First-principles data

Formula; Space group; Functional; Result
Ra₂RuF₈; C2/m; r2SCAN; "magnetic transition temperature from mean-field theory (MFT) 1.9 K; Weiss temperature -2.3 K; spin-wave bandwidth 0.54 meV; max. magnon speed 0.39 km s⁻¹"
Na2CoS2; Ibam; r2SCAN; "magnetic transition temperature from mean-field theory (MFT) 475 K; Weiss temperature -496 K; spin-wave bandwidth 90 meV; max. magnon speed 40 km s⁻¹"
La2CoPtN; P4/mmm; r2SCAN; "magnetic transition temperature from mean-field theory (MFT) 834 K; Weiss temperature 327 K; spin-wave bandwidth 708 meV"
Cs₃LiCd₂F₉; P3̄m1; r2SCAN; "magnetic transition temperature from mean-field theory (MFT) 193 K; Weiss temperature 190 K; spin-wave bandwidth 1530 meV"